Simulation summary

compound; symmetry; method; result
Bi₂TeS₂; R3m, no. 160; r²SCAN+rVV10 shifted to the HSE06 gap; "refractive index at 589 nm (E ⊥ c) 5.33; refractive index for 589 nm light polarised parallel to the c-axis 4.67"
Na₃NdTb₂S₆; C2/m, no. 12; r²SCAN shifted to the HSE06 gap; "n(589 nm, E ⊥ ab) 2.24; refractive index at 589 nm for light polarized along a 2.39; refractive index at 589 nm for light polarized along b 2.39"
Rb₂Nd₂PaSe₆; C2/m, no. 12; r²SCAN+rVV10 shifted to the HSE06 gap; "n(589 nm, E ⊥ ab) 2.15; refractive index at 589 nm for light polarized along b 2.55; refractive index at 589 nm for light polarized along a 2.55"
SrNi₂S₃; P4₁2₁2, no. 92; r²SCAN shifted to the HSE06 gap; "refractive index at 589 nm (E ⊥ c) 2.78; refractive index for 589 nm light polarised parallel to the c-axis 3.28"
C₁₂H₂₂Si₂; P2₁/c, no. 14; r²SCAN+rVV10 shifted to the HSE06 gap; "refractive index at 589 nm for light polarized along b 1.67; refractive index at 589 nm at 9° to the c axis 1.67; refractive index n for 589 nm light polarised nearly normal to the b–c plane 1.72"
SrAl3AmO7; Cmm2; r²SCAN shifted to the HSE06 gap; "refractive index at 589 nm for light polarized along a 1.73; refractive index at 589 nm for light polarized along b 1.70; refractive index for 589 nm light polarised parallel to the c-axis 1.71"
C₁₀H₄N₂S₆; P1̄, no. 2; r²SCAN+rVV10 shifted to the HSE06 gap; "refractive index n at 24° from [010] (λ = 589 nm) 1.67; n(589 nm) at 6° from the a axis 2.31; refractive index at 589 nm at 29° to the c axis 2.48"
Rb2BePo2; Ibam; r²SCAN+rVV10 shifted to the HSE06 gap; "refractive index at 589 nm for light polarized along a 2.47; refractive index at 589 nm for light polarized along b 2.51; refractive index for 589 nm light polarised parallel to the c-axis 2.62"